First-principles data

When CrRu2Pb in R-3m is calculated with DFT (r2SCAN), the magnetic moment per formula unit is 0.00 μB.

We ran r2SCAN+U on LiSr2UO4N in Cmme and found that its total spin moment per formula unit is 0.00 μB.

We ran r2SCAN+rVV10 on YAg2ScF12 in P-1 and found that its magnetic moment per formula unit is 0.00 μB.

When AgCu2PO4 in P-1 is calculated with r2SCAN+rVV10, the total spin moment is 0.00 μB per formula unit.

When VPt in Pm-3m is calculated with DFT (r2SCAN), the net moment per formula unit is 2.69 μB.

We ran r2SCAN+rVV10 on Mg2PdAgGeSb in R3m and found that its magnetic moment is 0.00 μB per formula unit.

We ran DFT (r2SCAN) on TiPdPtGa in I-4m2 and found that its net magnetic moment is 0.9 μB/formula unit.

We ran r2SCAN+rVV10 on ZrBr4 in P21/c and found that its magnetic moment is 0.00 μB/formula unit.

When Nb4MnRuIr6 in C2/m is calculated with hybrid DFT (HSE06) (remark: another spin order may be lower), the total spin moment is 2.58 μB/formula unit.

We ran hybrid DFT (HSE06) on LiGeS in R-3m and found that its total magnetic moment is 0.00 μB per formula unit.

We ran DFT (r2SCAN) on Ta3NbSn in P4/nmm and found that its total spin moment per formula unit is 0.00 μB.

We ran DFT-PBEsol on vanadium(II) sulfide in Fm-3m (remark: not the ground state) and found that its net magnetic moment is 1.58 μB/formula unit.

We ran DFT (r2SCAN) on Rb3NaBaW3O12 in Ia-3 and found that its net magnetic moment is 0.00 μB per formula unit.

When aluminium triazide in R-3m is calculated with DFT (r2SCAN), the net magnetic moment is 0.00 μB/formula unit.

We ran DFT (r2SCAN) on TiTaO4 in Cmc21 (remark: another spin order may be lower) and found that its total magnetic moment is 1.00 μB per formula unit.

When GdO2 in C2/m is calculated with HISS (remark: other calculations of this phase find no net moment), the total spin moment is 7.00 μB per formula unit.

We ran vdW-DF2 on MnGa4 in Im-3m (remark: in its own antiferromagnetic order) and found that its magnetic moment is 0.00 μB per formula unit.

When Mo2TiCrN4 in Imma is calculated with BEEF-vdW (remark: another spin order may be lower), the total moment μ_tot is 2.88 μB per formula unit.

When KMgAs in P4/nmm is calculated with HSE06+D3, the net magnetic moment is 0.00 μB per formula unit.

When InGa5N6 in R3 is calculated with hybrid DFT (HSE06), the total spin moment is 0.00 μB per formula unit.

When Ti6PtAu in Pm-3 is calculated with DFT (r2SCAN), the total magnetic moment is 0.00 μB per formula unit.

We ran DFT (r2SCAN) on calcium tellurate in P2/c and found that its total spin moment is 0.00 μB/formula unit.

When Li3ZnInS4 in Pmn21 is calculated with DFT (r2SCAN), the total moment μ_tot is 0.00 μB per formula unit.

When Ti3Ir2Pt in Cmmm is calculated with DFT (r2SCAN), the magnetic moment per formula unit is 0.00 μB.

When La12Ga6C in R-3 is calculated with DFT (r2SCAN), the net moment is 1.1 μB/formula unit.

We ran DFT (r2SCAN) on CePuPt2As2 in P-3m1 and found that its total spin moment is 0.00 μB per formula unit.

We ran r2SCAN+SOC on TbAl2Si2 in P-3m1 (remark: other calculations of this phase find no net moment) and found that its total spin moment per formula unit is 5.80 μB.

When Fe4GaAlSn2 in Pmmm is calculated with BLYP, the total moment μ_tot is 0.04 μB per formula unit.

We ran DFT (r2SCAN) on LaPd2Si in Pnma and found that its total spin moment is 0.00 μB/formula unit.

We ran hybrid DFT (HSE06) on SrZnB2O5 in C2 and found that its total magnetic moment is 0.00 μB per formula unit.

When CsMgP in P4/nmm is calculated with r2SCAN+rVV10, the total magnetic moment per formula unit is 0.00 μB.

We ran DFT (r2SCAN) on RhSn4 in I41/acd and found that its net moment per formula unit is 0.00 μB.